At the PET-MAD-S 1.6 (machine-learned potential) level, VTaC2 [R-3m] shows a unit cell volume (hexagonal axes) of 120.5 Å³ and a number of atoms in the cell of 12.

At the DFT-r2SCAN level, Sn5ZnS3Se3 [R3] shows a unit cell volume (hexagonal axes) of 1111 Å³ and a number of atoms in the cell of 36.

According to r2SCAN+U, monoclinic CaClFeO2 [C2/m] has a unit cell volume of 326.4 Å³ and a number of atoms in the cell of 20.

At the DFT-r2SCAN level, tetragonal C2Co16Ga7Ti8 [I4/mmm] shows a unit cell volume of 776.8 Å³ and a number of atoms in the cell of 66.

At the DFT-PBE level, antifluorite Rb2S shows a unit cell volume (12 atoms) of 480.2 Å³.

At the DFT-PBEsol level, trigonal Ba3Nb2O9Ti [P-3m1] shows a unit cell volume (Z = 1) of 197.8 Å³.

At the MACE-MPA-0 (machine-learned potential) level, trigonal Cd3Mg3Se5Te [P3m1] shows a unit cell volume of 358.9 Å³ and a number of atoms in the cell of 12.

According to DFT-r2SCAN, TmAgSi [P-62m] has a unit cell volume of 172.8 Å³ and a number of formula units Z of 3.